At the r²SCAN+rVV10 level, AsO2 [Pnma] shows an rms displacement of As along the a axis at 298 K of 0.096 Å, a b-axis RMS displacement of As at 298 K of 0.090 Å, a r.m.s. amplitude of thermal vibration of As along the c-axis at T = 298 K of 0.097 Å, an rms displacement of O along the a axis at 298 K of 0.117 Å, a b-axis RMS displacement of O at 298 K of 0.116 Å and a r.m.s. amplitude of thermal vibration of O along the c-axis at T = 298 K of 0.115 Å.
According to DFT-r2SCAN, HfAgYS4 [Imma, orthorhombic] has an rms displacement of Ag along the a axis at 298 K of 0.127 Å, a b-axis RMS displacement of Ag at 298 K of 0.140 Å, a r.m.s. amplitude of thermal vibration of Ag along the c-axis at T = 298 K of 0.128 Å, an rms displacement of Y along the a axis at 298 K of 0.111 Å, a b-axis RMS displacement of Y at 298 K of 0.100 Å and a r.m.s. amplitude of thermal vibration of Y along the c-axis at T = 298 K of 0.107 Å.
At the r²SCAN+rVV10 level, InAgTeS [Cc, monoclinic] shows an rms displacement of Ag along the a axis at 298 K of 0.192 Å, a b-axis RMS displacement of Ag at 298 K of 0.190 Å, a r.m.s. amplitude of thermal vibration of Ag along the c-axis at T = 298 K of 0.189 Å, an rms displacement of In along the a axis at 298 K of 0.138 Å, a b-axis RMS displacement of In at 298 K of 0.136 Å and a r.m.s. amplitude of thermal vibration of In along the c-axis at T = 298 K of 0.132 Å.
At the r²SCAN+rVV10 level, VTaAg6S8 [P-4m2, tetragonal] shows a r.m.s. amplitude of thermal vibration of Ag along the c-axis at T = 298 K of 0.194 Å, an Ag RMS displacement ⊥ c at 298 K of 0.194 Å, a r.m.s. amplitude of thermal vibration of Ta along the c-axis at T = 298 K of 0.111 Å, a Ta RMS displacement ⊥ c at 298 K of 0.114 Å, a r.m.s. amplitude of thermal vibration of V along the c-axis at T = 298 K of 0.114 Å and a V RMS displacement ⊥ c at 298 K of 0.113 Å.
At the DFT-r2SCAN level, CaAsP2 [P-1, triclinic] shows an rms displacement of P along the a axis at 298 K of 0.088 Å, a b-axis RMS displacement of P at 298 K of 0.094 Å and a r.m.s. amplitude of thermal vibration of P along the c-axis at T = 298 K of 0.102 Å.
At the r²SCAN+rVV10 level, SrCuSbSe3 [P21/m] shows an rms displacement of Sb along the a axis at 298 K of 0.128 Å, a b-axis RMS displacement of Sb at 298 K of 0.114 Å, a r.m.s. amplitude of thermal vibration of Sb along the c-axis at T = 298 K of 0.140 Å, an rms displacement of Se along the a axis at 298 K of 0.112 Å, a b-axis RMS displacement of Se at 298 K of 0.099 Å and a r.m.s. amplitude of thermal vibration of Se along the c-axis at T = 298 K of 0.124 Å.
According to DFT-r2SCAN, Sr3CoON2 [P4/mmm] has a r.m.s. amplitude of thermal vibration of N along the c-axis at T = 298 K of 0.079 Å and a N RMS displacement ⊥ c at 298 K of 0.092 Å.
According to r²SCAN+rVV10, tetradymite (Bi2Te2S) [R-3m, rhombohedral] has a r.m.s. amplitude of thermal vibration of Bi along the c-axis at T = 298 K of 0.133 Å, a Bi RMS displacement ⊥ c at 298 K of 0.109 Å, a r.m.s. amplitude of thermal vibration of Te along the c-axis at T = 298 K of 0.122 Å, a Te RMS displacement ⊥ c at 298 K of 0.104 Å, a r.m.s. amplitude of thermal vibration of S along the c-axis at T = 298 K of 0.116 Å and a S RMS displacement ⊥ c at 298 K of 0.112 Å.
According to DFT-r2SCAN, La3AlVS7 [P63] has a r.m.s. amplitude of thermal vibration of La along the c-axis at T = 298 K of 0.099 Å, a La RMS displacement ⊥ c at 298 K of 0.088 Å, a r.m.s. amplitude of thermal vibration of Al along the c-axis at T = 298 K of 0.081 Å, an Al RMS displacement ⊥ c at 298 K of 0.095 Å, a r.m.s. amplitude of thermal vibration of V along the c-axis at T = 298 K of 0.086 Å and a V RMS displacement ⊥ c at 298 K of 0.082 Å.
At the DFT-r2SCAN level, double perovskite RhMgLa2O6 shows an rms displacement of Rh along the a axis at 298 K of 0.052 Å, a b-axis RMS displacement of Rh at 298 K of 0.054 Å, a r.m.s. amplitude of thermal vibration of Rh along the c-axis at T = 298 K of 0.053 Å, an rms displacement of O along the a axis at 298 K of 0.082 Å, a b-axis RMS displacement of O at 298 K of 0.086 Å and a r.m.s. amplitude of thermal vibration of O along the c-axis at T = 298 K of 0.083 Å.
According to DFT-r2SCAN, SrBa2F6 [Immm, orthorhombic] has an rms displacement of Ba along the a axis at 298 K of 0.088 Å, a b-axis RMS displacement of Ba at 298 K of 0.088 Å, a r.m.s. amplitude of thermal vibration of Ba along the c-axis at T = 298 K of 0.089 Å, an rms displacement of Sr along the a axis at 298 K of 0.092 Å, a b-axis RMS displacement of Sr at 298 K of 0.088 Å and a r.m.s. amplitude of thermal vibration of Sr along the c-axis at T = 298 K of 0.086 Å.
At the r²SCAN+U level, orthorhombic MnHoO3 shows an rms displacement of Ho along the a axis at 298 K of 0.062 Å, a b-axis RMS displacement of Ho at 298 K of 0.069 Å, a r.m.s. amplitude of thermal vibration of Ho along the c-axis at T = 298 K of 0.068 Å, an rms displacement of Mn along the a axis at 298 K of 0.068 Å, a b-axis RMS displacement of Mn at 298 K of 0.059 Å and a r.m.s. amplitude of thermal vibration of Mn along the c-axis at T = 298 K of 0.059 Å.
According to r²SCAN+rVV10, CsBi2CuS4 [Cmc21] has an rms displacement of Cu along the a axis at 298 K of 0.120 Å, a b-axis RMS displacement of Cu at 298 K of 0.147 Å, a r.m.s. amplitude of thermal vibration of Cu along the c-axis at T = 298 K of 0.152 Å, an rms displacement of S along the a axis at 298 K of 0.109 Å, a b-axis RMS displacement of S at 298 K of 0.119 Å and a r.m.s. amplitude of thermal vibration of S along the c-axis at T = 298 K of 0.137 Å.
According to DFT-r2SCAN, Ca5SrS6 [C2/m, monoclinic] has an rms displacement of S along the a axis at 298 K of 0.088 Å, a b-axis RMS displacement of S at 298 K of 0.088 Å and a r.m.s. amplitude of thermal vibration of S along the c-axis at T = 298 K of 0.088 Å.
According to DFT-r2SCAN, NbScCa2O6 [P21/c, monoclinic] has an rms displacement of Ca along the a axis at 298 K of 0.083 Å, a b-axis RMS displacement of Ca at 298 K of 0.080 Å, a r.m.s. amplitude of thermal vibration of Ca along the c-axis at T = 298 K of 0.088 Å, an rms displacement of Sc along the a axis at 298 K of 0.064 Å, a b-axis RMS displacement of Sc at 298 K of 0.062 Å and a r.m.s. amplitude of thermal vibration of Sc along the c-axis at T = 298 K of 0.065 Å.
At the DFT-r2SCAN level, CuAuF4 [P-1] shows an rms displacement of Cu along the a axis at 298 K of 0.121 Å, a b-axis RMS displacement of Cu at 298 K of 0.126 Å, a r.m.s. amplitude of thermal vibration of Cu along the c-axis at T = 298 K of 0.099 Å, an rms displacement of Au along the a axis at 298 K of 0.113 Å, a b-axis RMS displacement of Au at 298 K of 0.125 Å and a r.m.s. amplitude of thermal vibration of Au along the c-axis at T = 298 K of 0.095 Å.